Simulation summary

compound  space group  theory  DOS at the Fermi level (SOC included) [per eV per atom]
Ir2Te3  R-3c  r²SCAN  0.08